We ran r2SCAN on CuNi6Os (space group #123) and found that its volume of the unit cell is 87.88 Å³ and its number of formula units Z is 1.
When Zn2AuLaSi (space group #44) is calculated with PBEsol, the volume of the unit cell is 188.1 Å³ and the number of formula units Z is 2.
We ran r2SCAN on Sc2Ge2O7 (space group #96) and found that its volume of the unit cell (44 atoms) is 508.1 Å³.
We ran PET-OMat-S+D3(BJ) (machine-learned potential) on ZrGeSi4N8 (space group #6) and found that its volume of the unit cell is 165.3 Å³ and its number of atoms in the cell is 14.
When Ni2P2O7 (space group P-31m) is calculated with r2SCAN+rVV10, the volume of the unit cell (Z = 1) is 127.1 Å³.
We ran HSE06 on Al3Ag2LiTe6 (space group #157) and found that its volume of the unit cell (Z = 1) is 321.1 Å³ and its volume per atom is 26.76 Å³.
We ran r2SCAN on Rh4YB4 (space group #86) and found that its volume of the unit cell is 222.7 Å³ and its number of atoms in the cell is 18.
We ran r2SCAN on NiSrF6 (space group #132) and found that its volume of the unit cell (16 atoms) is 209.4 Å³.
When Hg2AgBSe4 (space group #82) is calculated with r2SCAN, the volume of the unit cell is 385.9 Å³ and the number of atoms in the cell is 16.
We ran PBEsol on Cu2PtO4 (space group #88) and found that its volume of the unit cell (Z = 4) is 298.1 Å³ and its volume per atom is 10.65 Å³.
We ran PBEsol on WLaB4 (space group #55) and found that its volume of the unit cell is 271.4 Å³, its number of formula units Z is 4 and its volume per atom is 11.31 Å³.
We ran r2SCAN on SiGe4C7 (space group #8) and found that its volume of the unit cell (Z = 2) is 286.5 Å³.